Calculated properties

When antifluorite dirhodium phosphide is calculated with PET-OMAD-S (machine-learned potential), the conventional cell volume is 164.5 Å³ and the number of formula units Z is 4. When tetragonal Mn2Fe2Ge (space group P4/nmm) is calculated with r²SCAN, the unit cell volume is 132.1 Å³ and the number of atoms in the cell is 10. When monoclinic Ga3AlSb4 (space group Pm) is calculated with GGA-PBEsol, the volume of the conventional unit cell is 229.3 Å³ and the number of formula units Z is 1. When L12 LaPd3 (space group Pm-3m) is calculated with SevenNet-0 (machine-learned potential), the unit cell volume (4 atoms) is 75.85 Å³ and the volume per atom is 18.96 Å³. When tetragonal SrOs2P2 (space group I4/mmm) is calculated with r²SCAN, the volume of the unit cell (Z = 2) is 187.0 Å³ and the volume per atom is 18.70 Å³. When monoclinic tetraphosphorus pentasulfide (space group P2_1/m) is calculated with r2SCAN+D4, the unit cell volume is 418.0 Å³, the number of atoms in the cell is 18 and the volume per atom is 23.22 Å³. We ran r²SCAN on Nb8Mo (space group I4/mmm) and found that its volume of the unit cell is 319.1 Å³, its number of formula units Z is 2 and its volume per atom is 17.73 Å³. We ran MACE-MPA-0 (machine-learned potential) on hexagonal MoTaN2 (space group P6_3/mmc) and found that its volume of the unit cell (8 atoms) is 83.23 Å³. When face-centered cubic ruthenium is calculated with GGA-PBEsol, the unit cell volume is 53.48 Å³ and the number of atoms in the cell is 4. When orthorhombic CaY2Se4 (space group Cmmm) is calculated with r2SCAN+rVV10, the volume of the conventional unit cell (Z = 2) is 379.7 Å³. When NaGdBr3Cl (space group P-1) is calculated with r2SCAN+rVV10, the volume of the conventional unit cell (12 atoms) is 333.5 Å³. When Sc6Ru5Zn (space group Immm) is calculated with r²SCAN, the unit-cell volume (Z = 2) is 397.2 Å³ and the volume per atom is 16.55 Å³. We ran HISS on hexagonal V3Al (space group P6_3/mmc) and found that its volume of the conventional unit cell (8 atoms) is 109.2 Å³. We ran BLYP on antifluorite magnesium silicide and found that its unit cell volume is 263.6 Å³ and its number of atoms in the cell is 12. We ran HSE on monoclinic SbTe2 (space group C2/m) and found that its volume of the conventional unit cell is 387.4 Å³ and its number of formula units Z is 4. When hexagonal CeAgPb (space group P6_3mc) is calculated with GGA-PBEsol, the cell volume is 150.9 Å³ and the number of formula units Z is 2.